Calculated properties

Q: What does DFT-r2SCAN give for Fe6Mn2C (Fm-3m)?
A: The unit-cell volume is 394.6 Å³, the number of atoms in the cell is 36 and the volume per atom is 10.96 Å³.

Task: estimate the DFT-r2SCAN result for TiNb2HfN2 (Pm).
Answer: unit-cell volume 81.41 Å³, number of formula units Z 1 and volume per atom 13.57 Å³

Q: What does DFT-r2SCAN give for Sn3La4Sr2O2 (I4/mmm)?
A: The unit-cell volume (Z = 2) is 662.3 Å³ and the volume per atom is 30.10 Å³.

Task: estimate the EAM (force field) result for AlCu2Pt (I-4m2).
Answer: unit-cell volume 105.2 Å³ and number of atoms in the cell 8

Task: estimate the optPBE-vdW result for In2La3Si (P-3m1).
Answer: unit-cell volume (Z = 1) 175.4 Å³

Q: What does WC give for alpha-As?
A: The unit-cell volume (hexagonal axes, 6 atoms) is 126.0 Å³ and the volume per atom is 21.00 Å³.

Q: What does DFT-PBEsol give for beta-brass (ZnCu)?
A: The unit-cell volume is 24.63 Å³, the number of formula units Z is 1 and the volume per atom is 12.31 Å³.

Q: What does DFT-r2SCAN give for Au4Ag2Ba3 (C2/m)?
A: The unit-cell volume (18 atoms) is 517.0 Å³.

Q: What does Stillinger-Weber (force field) give for wurtzite ZnS?
A: The unit-cell volume is 78.96 Å³ and the number of atoms in the cell is 4.

Q: What does r2SCAN+rVV10 give for CH6CdI3N3 (P21/c)?
A: The unit-cell volume is 1015 Å³ and the number of atoms in the cell is 56.

Q: What does DFT-r2SCAN give for NiCa3C6 (P63/m)?
A: The unit-cell volume is 339.0 Å³ and the number of atoms in the cell is 20.

Task: estimate the DFT-r2SCAN result for Ba2MoO5 (P4mm).
Answer: unit-cell volume (Z = 1) 142.1 Å³

Q: What does DFT-r2SCAN give for MoTa (Cmmm)?
A: The unit-cell volume is 66.96 Å³, the number of formula units Z is 2 and the volume per atom is 16.74 Å³.

Q: What does r2SCAN+rVV10 give for (CPSF6)(C2PF6)(C2SF6)14 (P1)?
A: The unit-cell volume (Z = 1) is 1866 Å³ and the volume per atom is 12.96 Å³.

Q: What does DFT-r2SCAN give for As8O13 (R3m)?
A: The unit-cell volume (hexagonal axes) is 1065 Å³ and the number of atoms in the cell is 63.

Q: What does PET-OMAD-S (machine-learned potential) give for TaW6 (Fmmm)?
A: The unit-cell volume (28 atoms) is 446.3 Å³.

Task: estimate the AM05 result for TiHfSi2C4 (P3m1).
Answer: unit-cell volume 97.84 Å³, number of formula units Z 1 and volume per atom 12.23 Å³

Task: estimate the r2SCAN+SOC result for RbNaIn2Si2 (P4mm).
Answer: unit-cell volume 171.8 Å³, number of atoms in the cell 6 and volume per atom 28.64 Å³

Task: estimate the MACE-MPA-0 (machine-learned potential) result for SnCuAg2 (Pmm2).
Answer: unit-cell volume (8 atoms) 142.8 Å³

Q: What does MS-PBEl give for PtIrPr (Imma)?
A: The unit-cell volume is 222.0 Å³ and the number of atoms in the cell is 12.

Task: estimate the DFT-HSE06 result for Ga4PdSc5 (P4/mmm).
Answer: unit-cell volume (Z = 1) 186.5 Å³

Task: estimate the r2SCAN0 result for GeS2 (I4/mcm).
Answer: unit-cell volume (Z = 4) 229.8 Å³

Task: estimate the GFN1-xTB (tight binding) result for WTi5C2 (Pm) (remark: doubtful).
Answer: unit-cell volume 108.7 Å³ and number of formula units Z 1

Task: estimate the SevenNet-l3i5 (machine-learned potential) result for NiCoTaSi3 (R3m) (remark: doubtful: it relaxed to a cell whose proportions differ from the given one's by over 8%).
Answer: unit-cell volume (hexagonal axes) 254.6 Å³ and number of formula units Z 3

Task: estimate the DFT-HSE06 result for ordered Cd0.5Zn0.5Au (P4/mmm).
Answer: unit-cell volume (4 atoms) 70.20 Å³

Task: estimate the DFT-r2SCAN result for Zn3BaO4 (Cmcm).
Answer: unit-cell volume (32 atoms) 408.6 Å³ and volume per atom 12.77 Å³

Task: estimate the MS1 result for TaTcIrAl (P-43m).
Answer: unit-cell volume 235.5 Å³ and number of formula units Z 4

Q: What does rev-vdW-DF2 give for BSe (R-3m)?
A: The unit-cell volume (hexagonal axes, 12 atoms) is 196.0 Å³ and the volume per atom is 16.33 Å³.

Task: estimate the rSCAN result for cubic BaCl2.
Answer: unit-cell volume (12 atoms) 392.5 Å³

Task: estimate the PET-OMAD-S (machine-learned potential) result for chalcopyrite InAgSe2.
Answer: unit-cell volume (Z = 4) 437.0 Å³

Q: What does DFT (LDA) give for Mn2MoSi (Fm-3m)?
A: The unit-cell volume (16 atoms) is 184.1 Å³ and the volume per atom is 11.51 Å³.

Q: What does DFT-PBEsol give for GaAuNa2F6 (C2/m)?
A: The unit-cell volume (20 atoms) is 292.1 Å³.